Within r²SCAN, Sn$_2$In$_3$PtBa$_3$ [P$\bar{6}$2m] is found to have an energy above hull (E$_{hull}$) of 114 meV per atom, a cohesive energy of 3.49 eV/atom, a density of states at the Fermi energy of 0.56 per eV per atom, a Sommerfeld constant without mass enhancement of 11.88 mJ/(mol K²), a volumetric mass density of 7.08 g/cm^3 and a DFT+SOC formation energy of -0.654 eV/atom. La2PtGe3 [Pmm2] was studied in r²SCAN, where its energy above hull (E$_{hull}$) equals 26 meV per atom, its cohesive energy equals 5.22 eV/atom, its density of states at the Fermi energy equals 0.39 per eV per atom, its Sommerfeld constant without mass enhancement equals 5.52 mJ/(mol K²), its volumetric mass density equals 8.21 g/cm^3 and its DFT+SOC formation energy equals -1.022 eV/atom. Ga$_3$AgBa$_2$Ge$_4$ [P$\bar{4}$m2] was studied in r²SCAN, where its energy above hull (E$_{hull}$) equals 62 meV per atom, its cohesive energy equals 3.50 eV/atom, its density of states at the Fermi energy equals 0.35 per eV per atom, its Sommerfeld constant without mass enhancement equals 8.2 mJ/(mol K²) and its volumetric mass density equals 6.41 g/cm^3. ordered AgGa$_{0.5}$Al$_{0.5}$ [R3m] was studied in r²SCAN, where its energy above hull (E$_{hull}$) equals 57 meV per atom, its cohesive energy equals 3.03 eV/atom, its density of states at the Fermi energy equals 0.29 per eV per atom, its Sommerfeld constant without mass enhancement equals 1.36 mJ/(mol K²) and its volumetric mass density equals 7.75 g/cm^3. Within r²SCAN, AuNi$_4$Lu [F$\bar{4}$3m] is found to have an energy above hull (E$_{hull}$) of 4 meV per atom, a cohesive energy of 4.77 eV/atom, a density of states at the Fermi energy of 0.86 per eV per atom, a Sommerfeld constant without mass enhancement of 12.12 mJ/(mol K²), a volumetric mass density of 12.51 g/cm^3 and a DFT+SOC formation energy of -0.386 eV/atom. Zn$_4$Cu$_7$Mn [P$\bar{1}$] was studied in r²SCAN, where its energy above hull (E$_{hull}$) equals 23 meV per atom, its cohesive energy equals 3.11 eV/atom, its density of states at the Fermi energy equals 0.27 per eV per atom, its Sommerfeld constant without mass enhancement equals 7.6 mJ/(mol K²) and its volumetric mass density equals 8.50 g/cm^3. Within r2SCAN+rVV10, Pu$_3$NaCs$_4$Br$_{12}$ [Im$\bar{3}$m] is found to have an energy above hull (E$_{hull}$) of 6 meV per atom, a cohesive energy of 3.61 eV/atom, a density of states at the Fermi energy of 0.45 per eV per atom, a Sommerfeld constant without mass enhancement of 21.4 mJ/(mol K²), a volumetric mass density of 4.81 g/cm^3 and a DFT+SOC formation energy of -1.918 eV/atom. GaFeHf [Amm2] was studied in r²SCAN, where its energy above hull (E$_{hull}$) equals 28 meV per atom, its cohesive energy equals 5.00 eV/atom, its density of states at the Fermi energy equals 0.58 per eV per atom, its Sommerfeld constant without mass enhancement equals 4.14 mJ/(mol K²), its volumetric mass density equals 10.93 g/cm^3 and its DFT+SOC formation energy equals -0.385 eV/atom. AlNi$_5$Te$_2$ [I4/mmm] was studied in r2SCAN+rVV10, where its energy above hull (E$_{hull}$) equals 0.0 meV per atom, its cohesive energy equals 4.51 eV/atom, its density of states at the Fermi energy equals 0.36 per eV per atom, its Sommerfeld constant without mass enhancement equals 6.80 mJ/(mol K²), its volumetric mass density equals 7.44 g/cm^3 and its DFT+SOC formation energy equals -0.341 eV/atom. Within r²SCAN, Al$_9$Pt$_3$Mg$_2$ [Cmcm] is found to have an energy above hull (E$_{hull}$) of 28 meV per atom, a cohesive energy of 4.40 eV/atom, a density of states at the Fermi energy of 0.17 per eV per atom, a Sommerfeld constant without mass enhancement of 5.6 mJ/(mol K²), a volumetric mass density of 6.39 g/cm^3 and a DFT+SOC formation energy of -0.630 eV/atom. Within r²SCAN, Co2NiRh [Pmma] is found to have an energy above hull (E$_{hull}$) of 41 meV per atom, a cohesive energy of 4.87 eV/atom, a density of states at the Fermi energy of 0.94 per eV per atom, a Sommerfeld constant without mass enhancement of 8.84 mJ/(mol K²) and a volumetric mass density of 9.96 g/cm^3. Within r²SCAN, Zn$_8$AgCu$_2$ [C2/m] is found to have an energy above hull (E$_{hull}$) of 45 meV per atom, a cohesive energy of 2.07 eV/atom, a density of states at the Fermi energy of 0.20 per eV per atom, a Sommerfeld constant without mass enhancement of 5.3 mJ/(mol K²) and a volumetric mass density of 8.38 g/cm^3.